DFT results

Compound, Theory, Unit cell volume (Z = 4) [Å³], Volume per atom [Å³]
B1 indium nitride, PBEsol, 100.5, 12.57